1. Zr₂Nb₂Cr₅Mn₃ in P6₃/mmc: DFT-PBE volume of the unit cell (Z = 2) 344.2 Å³
2. Ba₂PbPuO₆ in Fm3̄m: r2SCAN+U volume of the unit cell (40 atoms) 659.6 Å³
3. TaTiW₂ in P4₂/mmc: DFT-PBEsol volume of the unit cell 257.1 Å³, number of atoms in the cell 16
4. CdHgTeSe in Cm: DFT-HSE06 volume of the unit cell 514.3 Å³, number of atoms in the cell 16
5. SrYAlGa3 in R3m: SevenNet-l3i5 (machine-learned potential) volume of the unit cell (hexagonal axes) 388.4 Å³, number of atoms in the cell 18
6. 2H-gallium(II) sulfide: vdW-DF2 volume of the unit cell (Z = 4) 195.1 Å³
7. MnRh6CdIn4 in Cmmm: DFT-r2SCAN volume of the unit cell (24 atoms) 386.7 Å³
8. stibiocolumbite (SbNbO₄): DFT-PBEsol volume of the unit cell (24 atoms) 322.5 Å³, volume per atom 13.44 Å³
9. RbVI₃ in P6₃/mmc: r2SCAN+rVV10 volume of the unit cell 369.3 Å³, number of atoms in the cell 10, volume per atom 36.93 Å³
10. SrV3O9 in C2221: DFT-r2SCAN volume of the unit cell (52 atoms) 882.4 Å³, volume per atom 16.97 Å³
11. MgCuZn₂ in P4/mmm: PET-OMAD-S (machine-learned potential) volume of the unit cell 57.75 Å³, number of atoms in the cell 4
12. Al₂S₂Te in C2/m: PET-MAD-S 1.6+D3(BJ) (machine-learned potential) volume of the unit cell (20 atoms) 467.3 Å³
13. NaMgAsO₄ in Pnma: DFT-r2SCAN volume of the unit cell (28 atoms) 334.0 Å³
14. MgZnTe₂ in P3m1: CHGNet 0.3.0 (machine-learned potential) volume of the unit cell (4 atoms) 127.5 Å³
15. Mg₂HgZnS₄ in Cm: DFT-PBEsol volume of the unit cell (16 atoms) 356.8 Å³
16. In₂Al₂AsSb₃ in R3m: PET-OMAD-S (machine-learned potential) volume of the unit cell (hexagonal axes, 24 atoms) 721.8 Å³